Simulation summary

According to r2SCAN+rVV10, CdTeO₃ (Pnma, #62) has a cell volume (20 atoms) of 281.2 Å³ and a volume per atom of 14.06 Å³.

According to MACE-MPA-0 (machine-learned potential), Tl₂Cu₃Se₄ (Fmmm, #69) (remark: doubtful: it relaxed to a cell whose proportions differ from the given one's by over 8%) has a unit cell volume (Z = 4) of 889.7 Å³.